Calculated properties

Compound  Space group  Theory  Result
LaNiAsO6  P6322  r2SCAN, quasi-harmonic to first order  mean linear thermal expansion coefficient at 300 K from r2SCAN 4.3 10⁻⁶/K; average linear thermal expansion coefficient from 300 to 1000 K calculated with r2SCAN 5.7 10⁻⁶/K; average Grüneisen parameter at 300 K (r2SCAN) 0.84; r2SCAN thermal pressure coefficient at 300 K 2.07 MPa/K
Pt2GeSi2  P-1  mBEEF  density of states within about 0.4 eV of the Fermi energy 0.302 states/eV per atom